## Zr3PdPt2ZnIn2 in Amm2
r2SCAN results
mean interband ε2 from 800 to 2500 nm: 25

## TiNbMoZn in P4mm
r2SCAN results
mean interband ε2 from 800 to 2500 nm: 41